DFT results

PBEsol+DMFT run on MnIrZn4 [C2/m], +1% uniaxial strain along [100] finished: largest lasting moment of a d shell in the paramagnet = 3.335 μB, largest instantaneous moment of a d shell = 3.485 μB
PBEsol+DMFT run on WV4 [I4/m] finished: largest lasting moment of a d shell in the paramagnet = 0.279 μB, largest instantaneous moment of a d shell = 1.889 μB, mass enhancement of the quasiparticles = 1.285
PBEsol+DMFT run on Ru2Rh4CoCu [C222] finished: largest lasting moment of a d shell in the paramagnet = 0.775 μB, largest instantaneous moment of a d shell = 1.689 μB, mass enhancement of the quasiparticles = 1.479
PBEsol+DMFT run on Ni2Pd2CuAg [P-1] finished: largest lasting moment of a d shell in the paramagnet = 0.660 μB, largest instantaneous moment of a d shell = 1.034 μB, mass enhancement of the quasiparticles = 3.440
PBEsol+DMFT run on RbCrF6 [R-3] finished: largest lasting moment of a d shell in the paramagnet = 1.007 μB, largest instantaneous moment of a d shell = 1.668 μB
PBEsol+DMFT run on gillardite (H6Cu3NiO6Cl2), neutral O vacancy (VO), 36-atom cell finished: largest lasting moment of a d shell in the paramagnet = 1.869 μB, largest instantaneous moment of a d shell = 1.903 μB
PBEsol+DMFT run on Cs2CaMn2Te4 [C2/m], +2.4% biaxial strain in the (010) plane finished: largest lasting moment of a d shell in the paramagnet = 4.799 μB, largest instantaneous moment of a d shell = 4.820 μB
PBEsol+DMFT run on CsPdO6Br [P312] finished: largest lasting moment of a d shell in the paramagnet = 0.024 μB, largest instantaneous moment of a d shell = 1.119 μB
PBEsol+DMFT run on L10 NiPt [P4/mmm] finished: largest lasting moment of a d shell in the paramagnet = 0.313 μB, largest instantaneous moment of a d shell = 1.064 μB, mass enhancement of the quasiparticles = 1.605
PBEsol+DMFT run on ZrVSnS6 [P3m1] finished: largest lasting moment of a d shell in the paramagnet = 0.976 μB, largest instantaneous moment of a d shell = 1.901 μB, mass enhancement of the quasiparticles = 1.923
PBEsol+DMFT run on FeNi2B [Pnma] finished: largest lasting moment of a d shell in the paramagnet = 1.800 μB, largest instantaneous moment of a d shell = 2.324 μB
PBEsol+DMFT run on LiNbO3-type magnesium titanate, +0.75% uniaxial strain along [1-100] finished: largest lasting moment of a d shell in the paramagnet = 0.000 μB, largest instantaneous moment of a d shell = 1.173 μB